Ir₂RhRuLa₈ in P2/m, #10
functional: r2SCAN
calculated Eg^SOC: 0.00 eV